With PBEsol+D3(BJ), we obtain for MgZnSe<sub>2</sub> [P-6m2] a bulk modulus of 62 GPa. Calculations on the (110) surface of TiSiO4 [F-43m] (ending in O over TiSiO2) with r2SCAN yield a filled surface states above valence top of 0.96 eV, an empty surface states below conduction bottom of 0.13 eV and a tensile surface stress averaged over directions of -0.5 N/m.